DFT results

* LiAuF₄ (space group #15): DFT (r2SCAN) frequency of the most intense IR-active phonon 371 cm⁻¹, intensity of the strongest IR band 319 km/mol, total integrated IR intensity 1418 km/mol, largest ω_LO among the polar modes 642 cm⁻¹
* Ti₃Pd₅ (space group #123): DFT (r2SCAN) 400–700 nm absorption cross section per volume of a sphere in water in the small-particle limit 9.0 μm²/μm³, 700–1350 nm absorption cross section per volume of a sphere in water in the small-particle limit 6.4 μm²/μm³